IrSn₆Ga₂₃O₄₈ (#1) by r2SCANh → unit cell volume (Z = 1) 896.2 Å³, volume per atom 11.49 Å³